DFT results

HSE06 with spin–orbit coupling gives negative charge carriers (e⁻) in CaAl2Si2-type BaMg2As2 a max. power factor/τ (T = 300 K) of 14 ×10¹⁰ W/(m K² s), a max. power factor/τ (T = 600 K) of 39 ×10¹⁰ W/(m K² s) and a max. power factor/τ (T = 900 K) of 65 ×10¹⁰ W/(m K² s). r²SCAN with spin–orbit coupling predicts that negative charge carriers (e⁻) in Cu2SiSe3 in Cc (remark: The undoped crystal's own electrons and holes change the coefficient by 10 μV/K or more up to 10¹⁸ per cm³ at 900 K, and the second set's often at heavier doping and lower temperature too. Those values hang on the gap, and on giving electrons and holes the same relaxation time. r2SCAN usually makes a gap too narrow. HSE06 gives these bands a gap of 1.37 eV) has a (PF/τ)_max (300 K, abs(S) ≥ 100 μV/K) of 1.4 ×10¹⁰ W/(m K² s) and a (PF/τ)_max (600 K, abs(S) ≥ 100 μV/K) of 15 ×10¹⁰ W/(m K² s). r²SCAN with spin–orbit coupling gives negative charge carriers (e⁻) in Ag(XeF2)2(PF6) in I4/mcm a max. power factor/τ (T = 300 K) of 8.7 ×10¹⁰ W/(m K² s), a max. power factor/τ (T = 600 K) of 21 ×10¹⁰ W/(m K² s) and a max. power factor/τ (T = 900 K) of 29 ×10¹⁰ W/(m K² s). r²SCAN with spin–orbit coupling predicts that hole-type charge carriers in PbZrO3 in Cm has a (PF/τ)_max (300 K, abs(S) ≥ 100 μV/K) of 9.2 ×10¹⁰ W/(m K² s). r²SCAN with spin–orbit coupling gives holes in LaGaF6 in Fm-3m (remark: The holes are so heavy that they may hop rather than move in bands, which the calculation assumes) a max. power factor/τ (T = 300 K) of 23 ×10¹⁰ W/(m K² s), a max. power factor/τ (T = 600 K) of 26 ×10¹⁰ W/(m K² s) and a max. power factor/τ (T = 900 K) of 27 ×10¹⁰ W/(m K² s). r²SCAN with spin–orbit coupling predicts that hole-type charge carriers in PtTiO4 in I41md (remark: The undoped crystal's own electrons and holes change the coefficient by 10 μV/K or more up to 10¹⁹ per cm³ at 900 K, and the second set's often at heavier doping and lower temperature too. Those values hang on the gap, and on giving electrons and holes the same relaxation time. r2SCAN usually makes a gap too narrow. HSE06 gives these bands a gap of 2.34 eV) has a max. power factor/τ (T = 300 K) of 11 ×10¹⁰ W/(m K² s), a max. power factor/τ (T = 600 K) of 21 ×10¹⁰ W/(m K² s) and a max. power factor/τ (T = 900 K) of 26 ×10¹⁰ W/(m K² s). HSE06 with spin–orbit coupling predicts that negative charge carriers (e⁻) in Ba2InO3F in P4/nmm has a max. power factor/τ (T = 300 K) of 2.8 ×10¹⁰ W/(m K² s), a max. power factor/τ (T = 600 K) of 8.1 ×10¹⁰ W/(m K² s) and a max. power factor/τ (T = 900 K) of 16 ×10¹⁰ W/(m K² s). HSE06 with spin–orbit coupling predicts that negative charge carriers (e⁻) in chalcopyrite AgGaSe2 has a max. power factor/τ (T = 300 K) of 1.4 ×10¹⁰ W/(m K² s), a max. power factor/τ (T = 600 K) of 3.8 ×10¹⁰ W/(m K² s) and a max. power factor/τ (T = 900 K) of 6.7 ×10¹⁰ W/(m K² s). r²SCAN with spin–orbit coupling predicts that negative charge carriers (e⁻) in KNbO3 in Amm2 has a (PF/τ)_max (300 K, abs(S) ≥ 100 μV/K) of 3.7 ×10¹⁰ W/(m K² s). r²SCAN with spin–orbit coupling predicts that hole-type charge carriers in LiP in P21/c (remark: The undoped crystal's own electrons and holes change the coefficient by 10 μV/K or more up to 10¹⁸ per cm³ at 900 K, and the second set's often at heavier doping and lower temperature too. Those values hang on the gap, and on giving electrons and holes the same relaxation time. r2SCAN usually makes a gap too narrow. HSE06 gives these bands a gap of 1.49 eV) has a max. power factor/τ (T = 300 K) of 14 ×10¹⁰ W/(m K² s), a max. power factor/τ (T = 600 K) of 38 ×10¹⁰ W/(m K² s) and a max. power factor/τ (T = 900 K) of 57 ×10¹⁰ W/(m K² s). r²SCAN with spin–orbit coupling predicts that hole-type charge carriers in Ag5AsSe4 in P1 (remark: The undoped crystal's own electrons and holes change the coefficient by 10 μV/K or more up to 10¹⁸ per cm³ at 900 K, and the second set's often at heavier doping and lower temperature too. Those values hang on the gap, and on giving electrons and holes the same relaxation time. r2SCAN usually makes a gap too narrow. HSE06 gives these bands a gap of 1.52 eV) has a max. power factor/τ (T = 300 K) of 7.1 ×10¹⁰ W/(m K² s), a max. power factor/τ (T = 600 K) of 14 ×10¹⁰ W/(m K² s) and a max. power factor/τ (T = 900 K) of 18 ×10¹⁰ W/(m K² s). r²SCAN with spin–orbit coupling predicts that electrons in zinc-blende InP in F-43m has a (PF/τ)_max (900 K, abs(S) ≥ 100 μV/K) of 5.8 ×10¹⁰ W/(m K² s).